First-principles data

According to r2SCAN+rVV10, Sc4SiTe3 (P63/mmc) has a conventional cell volume (16 atoms) of 386.4 Å³.
At the DFT (LDA) level, AlCo$_2$Nb$_2$ (Immm) shows a conventional cell volume of 138.0 Å³ and a number of formula units Z of 2.
At the r2SCAN+rVV10 level, Ba$_2$SnTe$_3$ (C2/c) shows a conventional cell volume of 963.8 Å³ and a number of formula units Z of 4.
At the AM05 level, CuHfPdSi$_2$ (I-4m2) shows a conventional cell volume of 145.3 Å³ and a number of atoms in the cell of 10.
At the DFT (LDA) level, S$_4$SnZr (C2/m) shows a conventional cell volume (12 atoms) of 257.2 Å³.
According to r2SCAN+U, K$_3$MoO$_5$ (P6$_3$mc) has a conventional cell volume (18 atoms) of 352.1 Å³.
According to DFT-r2SCAN, GaMnSn (I4/mmm) has a conventional cell volume (12 atoms) of 226.8 Å³.
At the DFT-PBE level, Ti2HfVGe4Si4 (C222) shows a conventional cell volume of 367.9 Å³ and a number of formula units Z of 2.
At the DFT-r2SCAN level, GaNiSn (P4/nmm) shows a conventional cell volume (Z = 2) of 104.3 Å³.
At the DFT-r2SCAN level, BBaF$_2$GaO$_3$ (P6$_3$/m) shows a conventional cell volume (Z = 2) of 199.0 Å³ and a volume per atom of 12.44 Å³.
At the DFT-r2SCAN level, CsVOBrCl3 (P1) shows a conventional cell volume of 203.7 Å³, a number of formula units Z of 1 and a volume per atom of 29.10 Å³.
According to SCAN, Ba$_4$Ge$_{19}$Zn$_4$ (R3c) has a conventional cell volume (hexagonal axes, Z = 6) of 3720 Å³ and a volume per atom of 22.96 Å³.
At the DFT-PBE level, monoclinic AlNbO$_4$ shows a conventional cell volume of 288.9 Å³, a number of atoms in the cell of 24 and a volume per atom of 12.04 Å³.
At the DFT-PBEsol level, Co$_4$HfRu (F-43m) shows a conventional cell volume of 295.1 Å³ and a number of atoms in the cell of 24.
At the DFT-r2SCAN level, NiO$_3$Tc (R3c) shows a conventional cell volume (hexagonal axes, Z = 6) of 310.5 Å³.
At the DFT-PBE level, GaIn$_3$N$_4$ (Cm) shows a conventional cell volume of 239.3 Å³ and a number of formula units Z of 2.